DFT results

[DFT (r2SCAN)] Ti4C3O in Cmmm: stiffness coefficient c44 = 187 GPa, stiffness coefficient c55 = 186 GPa, stiffness coefficient c66 = 185 GPa
[r2SCAN shifted to the HSE06 gap] LiSr2ScB4O10 in P2_1/c: refractive index nearly perpendicular to (100) at a wavelength of 589 nm = 1.66, refractive index nb at 589 nm = 1.73, 589 nm refractive index for polarization 10° off the c-axis = 1.73
[DFT (r2SCAN)] BaLaAu2Sn2 in P-3m1: total spin moment M_spin with spin–orbit coupling (SOC) = 0.66 μB per formula unit
[DFT (r2SCAN)] Sr2AuSn3 in Fmmm: ΔHf = -0.68 eV atom⁻¹